Q: What does PBE+D3 give for monoclinic copper(II) fluoride (P21/c) (remark: in its own antiferromagnetic order)?
A: The net magnetic moment is 0.0 μB/atom.

Q: What does r2SCAN+U give for trigonal NiMg4O5 (P-3m1) (remark: the magnetic order is undecided)?
A: The net magnetic moment is 0.1 μB/atom.

Q: What does DFT (r2SCAN) give for tetragonal Fe5MnTa2B2 (P4/mbm)?
A: The net magnetic moment is 0.0 μB/atom.

Q: What does DFT (r2SCAN) give for rhombohedral Mn4NbTi (R3m)?
A: The net magnetic moment is 0.7 μB/atom.

Q: What does DFT (r2SCAN) give for tetragonal Ni3Pt2CoFe6 (P4mm)?
A: The net magnetic moment is 1.8 μB/atom.

Task: estimate the DFT-PBEsol result for tetragonal Pd3Pt2Fe3 (P-4m2).
Answer: net magnetic moment 1.3 μB/atom

Task: estimate the DFT (r2SCAN) result for monoclinic IrAg2F6 (C2/m) (remark: the magnetic order is undecided).
Answer: net magnetic moment 0.1 μB/atom

Q: What does DFT (r2SCAN) give for tetragonal Ru5V4Ti (P4/mmm)?
A: The net magnetic moment is 0.3 μB/atom.

Task: estimate the hybrid DFT (HSE06) result for cubic CrNaCs2F6 (Fm-3m).
Answer: net magnetic moment 0.3 μB/atom

Task: estimate the r2SCAN+U result for orthorhombic nickel phosphate (Ni3(PO4)2) (Cmce) (remark: the magnetic order is undecided).
Answer: net magnetic moment 0.2 μB/atom

Q: What does DFT (r2SCAN) give for cubic Sn7Pd9Hf8 (F-43m)?
A: The net magnetic moment is 0.0 μB/atom.

Task: estimate the DFT (r2SCAN) result for tetragonal MnTlCsCl4Br2 (I-4m2).
Answer: net magnetic moment 0.3 μB/atom

Q: What does HSE06+D3 give for orthorhombic CdHgTe2 (Pbam)?
A: The net magnetic moment is 0.0 μB/atom.

Q: What does PBE0 give for X2-type Dy2SiO5 (remark: 4f moments left out)?
A: The net magnetic moment is 0.0 μB/atom.

Task: estimate the r2SCAN+rVV10 result for hexagonal BiAm3 (P63/mmc).
Answer: net magnetic moment 5.6 μB/atom

Q: What does DFT (r2SCAN) give for ScFe4B4 (P42/n)?
A: The net magnetic moment is 0.0 μB/atom.